DFT results

- WRuO4 [Cmmm]: DFT-PBEsol volume of the unit cell 128.3 Å³, number of formula units Z 2
- KAg2PS4 [I-42m]: DFT (LDA) unit cell volume (Z = 2) 335.7 Å³
- SnSi6C [Cm, #8]: PET-OMat-S (machine-learned potential) unit cell volume (Z = 2) 300.3 Å³
- Nb-Co compound Nb5Co11 [P4mm, #99]: DFT-PBEsol unit cell volume (Z = 1) 193.4 Å³, volume per atom 12.09 Å³
- tungsten oxide (W3O8) [Pbam, #55]: r²SCAN+U unit cell volume (44 atoms) 559.2 Å³, volume per atom 12.71 Å³
- lead tin oxide (PbSnO4) [Cmmm, #65]: DFT-HSE06 cell volume V 154.9 Å³, number of atoms in the cell 12
- SnZrSe4 [P-3m1]: PBE+D3(BJ) unit cell volume 300.2 Å³, number of atoms in the cell 12, volume per atom 25.02 Å³
- sodium lead iridium hydride (NaPbIrH6) [P3m1, #156]: DFT-r2SCAN volume of the unit cell 106.0 Å³, number of formula units Z 1
- ordered Ba0.5Sr0.5S6 [C2, #5]: DFT-HSE06 volume of the unit cell (28 atoms) 832.1 Å³, volume per atom 29.72 Å³
- ordered Ba0.25Ca0.75Se [I4/mmm, #139]: PET-OMAD-S (machine-learned potential) unit cell volume (32 atoms) 902.5 Å³, volume per atom 28.20 Å³
- Ag4Au2TaNbSe7S [Pm, #6]: r²SCAN+SOC unit cell volume 461.9 Å³, number of formula units Z 1, volume per atom 28.87 Å³
- Nb-Mo compound Nb3Mo13 [Pm-3m, #221]: DFT-r2SCAN conventional cell volume 255.8 Å³, number of formula units Z 1
- Pd-Ag-Cu compound PdAgCu [P3m1, #156]: DFT-r2SCAN unit cell volume 43.85 Å³, number of formula units Z 1, volume per atom 14.62 Å³
- Li-Rh-Ga compound LiRh2Ga [Fm-3m, #225]: DFT-r2SCAN volume of the conventional unit cell 204.5 Å³, number of atoms in the cell 16
- barium strontium gold oxide (BaSrAu4O4) [I-4m2, #119]: MACE-MPA-0 (machine-learned potential) volume of the unit cell 369.0 Å³, number of atoms in the cell 20
- orthorhombic perovskite SrHfO3 [Pnma, #62]: DFT-r2SCAN volume of the unit cell (Z = 4) 272.8 Å³